Calculations on RuBaH8 (space group #126) with r²SCAN yield a density of 3.92 g cm⁻³, a formation energy with respect to competing phases of -26 meV/atom and an E_coh per atom of 3.03 eV atom⁻¹. Calculations on Pd9TcCAs (space group #47) with r²SCAN yield a density of 10.65 g cm⁻³, an E_coh per atom of 4.48 eV atom⁻¹ and a density of states at the Fermi level of 0.527 per eV per atom. With HSE06+D3, we obtain for Ti2Zn (space group R-3m) (no spin) a density of 5.71 g cm⁻³. With r2SCAN+rVV10, we obtain for SnCs2ICl3 (space group #8) a density of 3.67 g cm⁻³, a formation energy with respect to competing phases of 22 meV/atom and an E_coh per atom of 3.21 eV atom⁻¹. Calculations on Au3CuTl2Se3 (space group #13) with r2SCAN+rVV10 yield a density of 9.99 g cm⁻³ and an E_coh per atom of 3.39 eV atom⁻¹. With r2SCAN+rVV10, we obtain for MgCsP (space group #129) a density of 3.67 g cm⁻³, a formation energy with respect to competing phases of -156 meV/atom and an E_coh per atom of 2.86 eV atom⁻¹. With r²SCAN, we obtain for LaAu2 (space group P6/mmm) a density of 12.14 g cm⁻³, an E_coh per atom of 4.48 eV atom⁻¹ and a density of states at the Fermi level of 0.72 per eV per atom. With r2SCAN+rVV10, we obtain for LuOBr (space group Pmmn) a density of 6.62 g cm⁻³, a formation energy with respect to competing phases of 53 meV/atom and an E_coh per atom of 6.07 eV atom⁻¹. With PBE, we obtain for Li14Si5 (space group #160) a density of 1.45 g cm⁻³, a formation energy with respect to competing phases of 9 meV/atom, an E_coh per atom of 2.64 eV atom⁻¹ and a density of states at the Fermi level of 0.14 per eV per atom. Calculations on Y2MgTe4 (space group P2/m) with r2SCAN+rVV10 yield a density of 5.31 g cm⁻³, a formation energy with respect to competing phases of 46 meV/atom and an E_coh per atom of 4.37 eV atom⁻¹. Calculations on Mn2LiO4 (space group #74) with r2SCAN+U yield a density of 4.26 g cm⁻³. When Mn2LiO4 (spinel, Fd-3m) is measured, the density is 4.28 g/cm³. Calculations on Ac2PbI2 (space group #164) with vdW-DF-cx yield a density of 7.00 g cm⁻³. Calculations on NbTiSi3Sb (space group #59) with r²SCAN yield a density of 5.93 g cm⁻³, a formation energy with respect to competing phases of 36 meV/atom, an E_coh per atom of 5.11 eV atom⁻¹ and a density of states at the Fermi level of 0.23 per eV per atom. Calculations on IrCaRbH6 (space group #156) with r²SCAN yield a density of 4.14 g cm⁻³, a formation energy with respect to competing phases of 29 meV/atom and an E_coh per atom of 3.21 eV atom⁻¹. Calculations on KAu(IO3)4 (space group P1) with r²SCAN yield a density of 5.20 g cm⁻³, a formation energy with respect to competing phases of -8 meV/atom and an E_coh per atom of 2.87 eV atom⁻¹. Calculations on vacancy-ordered double perovskite Cs2SnBr6 (space group Fm-3m) with r²SCAN yield a density of 4.336 g cm⁻³, a nearest-neighbor distance averaged over all atoms of 2.909 Å, a cell length a of 10.98 Å and an average Br nearest-neighbor distance of 2.630 Å. When it is measured, a = 10.79 Å (J1_1 (K2PtCl6 type), diffraction).